Simulation summary

At the DFT (LDA) level, cubic ordered Na0.75Li0.25H [Pm-3m] shows a conventional cell volume of 94.05 Å³ and a number of atoms in the cell of 8. At the DFT-r2SCAN level, monoclinic Sn2O3 [P21/c] shows a unit cell volume of 308.2 Å³ and a number of atoms in the cell of 20. At the r2SCAN+rVV10 level, monoclinic TiS3 [P21/m] shows a cell volume of 148.6 Å³, a number of atoms in the cell of 8 and a volume per atom of 18.58 Å³. At the WC level, orthorhombic Al4As3Sb [I212121] shows a conventional cell volume of 779.0 Å³ and a number of formula units Z of 4. According to DFT-r2SCAN, AgRhF6 [P21/c] has a unit cell volume of 222.7 Å³ and a number of formula units Z of 2. According to DFT-r2SCAN, Tl2BaPtO4 [I-4m2] has a volume of the unit cell of 283.2 Å³ and a number of atoms in the cell of 16. At the DFT-PBEsol level, monoclinic Ag2GeS3 [Cm] shows a volume of the conventional unit cell of 258.7 Å³ and a number of formula units Z of 2. At the r2SCAN+rVV10 level, trigonal CsAg3Se2 [P-3m1] shows a volume of the unit cell of 188.3 Å³ and a number of atoms in the cell of 6. At the r2SCAN+rVV10 level, MoO3-II [P21/m] shows a unit cell volume (8 atoms) of 98.80 Å³. According to r2SCAN+U, Mn2FeO5 [Cmcm] has a unit cell volume of 352.6 Å³ and a number of atoms in the cell of 32. According to vdW-DF-cx, rhombohedral Al4PbSi [R3m] has a cell volume (hexagonal axes, Z = 3) of 380.8 Å³. According to r2SCAN+rVV10, trigonal PbSn2Se3 [P-3m1] has a cell volume V (6 atoms) of 164.9 Å³. At the DFT-r2SCAN level, monoclinic W5Mo7 [P2/m] shows a cell volume of 189.1 Å³, a number of atoms in the cell of 12 and a volume per atom of 15.76 Å³. At the DFT-r2SCAN level, Sn5C [Fmmm] shows a unit cell volume of 1455 Å³ and a number of formula units Z of 8. At the rev-vdW-DF2 level, trigonal TiNbSe4 [P-3m1] shows a conventional cell volume of 132.1 Å³ and a number of atoms in the cell of 6. At the SCAN level, CrW2NbC4 [Pmm2] shows a volume of the unit cell (8 atoms) of 81.11 Å³. According to PET-OMat-S (machine-learned potential), tetragonal Ce2Se2BrCl [P-4m2] has a unit cell volume (6 atoms) of 156.8 Å³ and a volume per atom of 26.14 Å³. At the GFN1-xTB (tight binding) level, orthorhombic IrCo3Si8 [Cmmm] shows a unit cell volume (Z = 2) of 344.9 Å³. According to DFT-r2SCAN, orthorhombic Hf2FeSi [Cmcm] has a unit-cell volume of 262.7 Å³, a number of atoms in the cell of 16 and a volume per atom of 16.42 Å³. According to DFT-r2SCAN, rhombohedral V3Cd4C2 [R-3m] has a unit cell volume (hexagonal axes, Z = 3) of 395.3 Å³. At the DFT-HSE06 level, cubic SrLaAlTiO6 [F-43m] shows a volume of the unit cell (40 atoms) of 450.8 Å³ and a volume per atom of 11.27 Å³. According to DFT (LDA), tetragonal Cs2K2Mg4SbAs3 [I4mm] has a volume of the unit cell of 689.9 Å³ and a number of formula units Z of 2. At the DFT-r2SCAN level, orthorhombic NbWSi [Pnma] shows a conventional cell volume (Z = 4) of 186.4 Å³ and a volume per atom of 15.53 Å³. At the PET-MAD-S 1.6+D3(BJ) (machine-learned potential) level, MgZn2S2Te [P3m1] shows a unit cell volume of 138.6 Å³ and a number of atoms in the cell of 6. According to PET-MAD-S 1.6 (machine-learned potential), monoclinic Li2NbF6 [C2/m] has a unit cell volume of 191.5 Å³, a number of formula units Z of 2 and a volume per atom of 10.64 Å³. At the PET-MAD-S 1.6 (machine-learned potential) level, hexagonal Cs2TiGe3O9 [P63/m] shows a volume of the conventional unit cell of 471.2 Å³ and a number of formula units Z of 2. According to PET-MAD-S 1.6 (machine-learned potential), orthorhombic PdNiGe2 [Pmc21] has a volume of the unit cell of 117.8 Å³ and a number of formula units Z of 2. According to DFT-PBEsol, trigonal GaYN2 [P3m1] has a volume of the conventional unit cell (Z = 1) of 58.44 Å³. According to DFT-PBEsol, tetragonal Y4Ti4Sn3Ge [I4mm] has a cell volume V of 541.4 Å³, a number of formula units Z of 2 and a volume per atom of 22.56 Å³. According to SevenNet-l3i5 (machine-learned potential), B2 NiSi [Pm-3m] has a unit cell volume (Z = 1) of 22.59 Å³. According to r2SCAN+U, triclinic Li2FeO3 [P-1] has a volume of the conventional unit cell (Z = 2) of 102.7 Å³. At the DFT-PBEsol level, monoclinic Ca6NiGe5 [P21/m] shows a volume of the conventional unit cell (Z = 2) of 573.1 Å³.